At the r2SCAN meta-GGA level, Zn_Y× in YRhZn [#157] (27-atom simulation cell) shows a D(E) averaged from about 0.4 eV below to about 0.4 eV above E_F of 0.462 states/eV per atom. At the HSE06 hybrid DFT level, In_Ag× (5-fold site) in La₂Ag₃Zn₄In [#115] (30-atom simulation cell) shows a D(E) averaged from about 0.4 eV below to about 0.4 eV above E_F of 0.553 states/eV per atom. At the r2SCAN meta-GGA level, TaPd [P4/nmm] shows a D(E) averaged from about 0.4 eV below to about 0.4 eV above E_F of 0.565 states/eV per atom. At the DFT-LDA level, Zr₄Ni [#87] shows a D(E) averaged from about 0.4 eV below to about 0.4 eV above E_F of 1.313 states/eV per atom. At the r2SCAN meta-GGA level, CoRuFe16 [C2/m] shows a D(E) averaged from about 0.4 eV below to about 0.4 eV above E_F of 1.569 states/eV per atom. At the r²SCAN-L level, HfTiAsSb [#156] (ordering with P3m1 symmetry, 38% of pairs unlike) shows a D(E) averaged from about 0.4 eV below to about 0.4 eV above E_F of 0.523 states/eV per atom. According to HSE06 hybrid DFT, Ti₄Ir₃ [#148] has a D(E) averaged from about 0.4 eV below to about 0.4 eV above E_F of 0.707 states/eV per atom. At the r2SCAN meta-GGA level, Ni₂Ge₃Si [#39] (under an applied pressure of 3 GPa) shows a D(E) averaged from about 0.4 eV below to about 0.4 eV above E_F of 0.332 states/eV per atom. According to GGA-PBEsol, a neutral Mg vacancy in MgSc2Zn [P4mm] (32-atom cell) has a D(E) averaged from about 0.4 eV below to about 0.4 eV above E_F of 1.073 states/eV per atom. According to GGA-PBEsol, Gd₂Ir₃Rh₃C₂ [#166] (superlattice with a 2 + 2 repeat) has a D(E) averaged from about 0.4 eV below to about 0.4 eV above E_F of 0.421 states/eV per atom, a spin polarization around the Fermi energy of -3.11 % and a largest atomic spin magnetic moment of 6.793 μ_B. At the DFT-LDA level, V_C× (site 1 of 2) in Hf₄Ti₂Al₃C₃ [#15] (24-atom simulation cell) shows a D(E) averaged from about 0.4 eV below to about 0.4 eV above E_F of 0.483 states/eV per atom. At the MS-B86bl level, Y_Pt× (site 4 of 4) in Y₂Pt₉Ag [#123] (24-atom simulation cell) shows a D(E) averaged from about 0.4 eV below to about 0.4 eV above E_F of 0.595 states/eV per atom. At the GGA-PBEsol level, Pt₇Ag₅ [#10] shows a D(E) averaged from about 0.4 eV below to about 0.4 eV above E_F of 0.863 states/eV per atom. According to r²SCAN+SOC, Bi_Sn (site 1 of 3) in Ba₂CuZn₃Sn₄ [#21] (1 out of 12) has a D(E) averaged from about 0.4 eV below to about 0.4 eV above E_F of 0.315 states/eV per atom. At the r2SCAN meta-GGA level, InTi₄NiSe₈ [#216] (lattice parameters set to InCr₄NiSe₈ values) (remark: doubtful) shows a D(E) averaged from about 0.4 eV below to about 0.4 eV above E_F of 0.515 states/eV per atom, a spin polarization around the Fermi energy of 79.07 % and a largest atomic spin magnetic moment of 0.734 μ_B. According to OFR2, Fe_Pt× (next to 8 Fe and 4 Pt) in Fe₅Pt₃ [#65] (32-atom simulation cell) has a D(E) averaged from about 0.4 eV below to about 0.4 eV above E_F of 0.840 states/eV per atom, a spin polarization around the Fermi energy of -57.24 %, a total spin magnetic moment of the cell of 64.63 μ_B and a largest atomic spin magnetic moment of 2.945 μ_B. At the HSE12s level, Mn₅Ni [#189] shows a D(E) averaged from about 0.4 eV below to about 0.4 eV above E_F of 0.855 states/eV per atom. At the r²SCAN+SOC level, Ti₅Ga₂N₃ [#166] shows a D(E) averaged from about 0.4 eV below to about 0.4 eV above E_F of 0.446 states/eV per atom. At the optB88-vdW level, NiAg [#51] (collinear AFM, moments changing sign from one (100) plane to the next) shows a D(E) averaged from about 0.4 eV below to about 0.4 eV above E_F of 1.654 states/eV per atom and a largest atomic spin magnetic moment of 0.000 μ_B. At the r2SCAN meta-GGA level, a neutral Fe vacancy in VFe4Au [F-43m] (24-atom cell) (remark: doubtful) shows a D(E) averaged from about 0.4 eV below to about 0.4 eV above E_F of 0.611 states/eV per atom, a spin polarization around the Fermi energy of -49.36 %, a total spin magnetic moment of the cell of 28.63 μ_B and a largest atomic spin magnetic moment of 2.864 μ_B. At the DFT-LDA level, Sc2Hf4AsP [Amm2] (1 + 1 superlattice) shows a D(E) averaged from about 0.4 eV below to about 0.4 eV above E_F of 0.838 states/eV per atom. According to HSEsol, Ti3SnC [Pm-3m] has a D(E) averaged from about 0.4 eV below to about 0.4 eV above E_F of 0.770 states/eV per atom, an elastic constant C11 of 144.2 GPa, an elastic constant C12 of 192.9 GPa and an elastic constant C44 of 11.53 GPa. At the MS-B86bl level, TiSi [#225] shows a D(E) averaged from about 0.4 eV below to about 0.4 eV above E_F of 0.323 states/eV per atom. According to MS-PBEl, Zr₂SiGe [#26] (superlattice with a 1 + 1 repeat) has a D(E) averaged from about 0.4 eV below to about 0.4 eV above E_F of 0.297 states/eV per atom. At the HSE06 hybrid DFT level, Al₃NiPt [#156] shows a D(E) averaged from about 0.4 eV below to about 0.4 eV above E_F of 0.186 states/eV per atom and an energy relative to the composition-weighted average of Al₃Ni₂ and Al₃Pt₂ in their P3̄m1 forms of 10.88 meV atom⁻¹. According to SG4, W_Hf (site 2 of 4) in Hf₇TiC₈ [#166] (1 out of 21) has a D(E) averaged from about 0.4 eV below to about 0.4 eV above E_F of 0.180 states/eV per atom. At the r2SCAN meta-GGA level, GaAl₅N₅P [#156] ((0001) in-plane biaxial strain of +3%) shows a D(E) averaged from about 0.4 eV below to about 0.4 eV above E_F of 0.024 states/eV per atom, a strain energy of 18.77 meV atom⁻¹ and an average in-plane stress (tensile positive) of 8.959 GPa. According to r²SCAN+SOC, Cᵢ× in Ru₅Pt₇ [#8] (36-atom simulation cell) has a D(E) averaged from about 0.4 eV below to about 0.4 eV above E_F of 0.967 states/eV per atom. At the DFT-LDA level, HfTaTeSSe₂ [#12] ((010) in-plane biaxial strain of +0.8%) shows a D(E) averaged from about 0.4 eV below to about 0.4 eV above E_F of 0.416 states/eV per atom. At the r²SCAN+D3(BJ)-ATM level, Al_Ge in La₂Rh₃Ge [#194] (1 out of 6) shows a D(E) averaged from about 0.4 eV below to about 0.4 eV above E_F of 0.610 states/eV per atom. At the GGA-PBEsol level, La_Ba in BaNi₃ [#194] (1 out of 8) shows a D(E) averaged from about 0.4 eV below to about 0.4 eV above E_F of 1.105 states/eV per atom. At the BEEF-vdW level, In_Al in W₃Al [#223] (1 out of 8) shows a D(E) averaged from about 0.4 eV below to about 0.4 eV above E_F of 0.399 states/eV per atom.